[r2SCAN] Ca2InGa3Al4 (space group P-4m2): Ga 4p orbital occupancy per atom = 2.6, occupied Ga 4p band center relative to the Fermi level = -3.31 eV, Al 3p orbital occupancy per atom = 2.2, occupied Al 3p band center relative to the Fermi level = -3.77 eV
[r2SCAN+rVV10] rock-salt SnTe (space group Fm-3m), (100) surface, ending in SnTe over SnTe: azimuthally averaged tensile surface stress = -0.1 N/m
[HSE06 + SOC] stannite-type Cu2HgGeS4, positive charge carriers (holes): S at carrier concentration 1e+18 cm⁻³ and T = 900 K = 715 μV K⁻¹, S at carrier concentration 1e+19 cm⁻³ and T = 900 K = 530 μV K⁻¹, S at carrier concentration 1e+20 cm⁻³ and T = 900 K = 335 μV K⁻¹, S at carrier concentration 1e+21 cm⁻³ and T = 900 K = 160 μV K⁻¹
[r2SCAN+rVV10] Rb2AgVS4 (space group Fddd): formation enthalpy = -1.12 eV atom⁻¹
[r2SCAN+rVV10] Sr3Sn2As4 (space group C2/c, no. 15): calculated lowest direct bandgap = 0.81 eV, calculated band gap with SOC = 0.79 eV
[r2SCAN+rVV10 with HSE06 band edges] CsSbPo2 (space group P21/c), Ba on Cs's site, in the growth that favours it most: E_form (EF at midgap) = 0.32 eV
[HSE06] Mg2NbN3 (space group Cmc21, no. 36): calculated lowest direct bandgap = 3.96 eV, calculated band gap with SOC = 3.79 eV
[r2SCAN] Ti6FeNi5 (space group P2/m, no. 10): N(EF) = 0.93 per eV per atom
[RS-DDH+SOC] Ca2PbBr6 (space group C2/m, no. 12): calculated minimum direct energy gap = 4.639 eV
[HSE06] HfNbSi (space group Ima2): density of electronic states g(E) within roughly 0.2 eV on either side of the Fermi level = 0.476 states/eV per atom
[SevenNet-l3i5 (machine-learned potential)] Ag2In2SeS3 (space group C2), +1% biaxial strain in the (001) plane: softest optical mode frequency at q = 0 (negative if unstable) = 34.47 cm⁻¹
[r2SCAN] Ti3MnRu2Al3 (space group P-62m, no. 189): Al 3p orbital occupancy per atom = 2.3, occupied Al 3p band center relative to the Fermi level = -3.10 eV